| compound | case | functional | isotropic part of the surface stress tensor (positive for tension) [N/m] |
|---|---|---|---|
| η-trimanganese dinitride(1 1 2) slab | MnN termination above Mn | r²SCAN | 2.5 |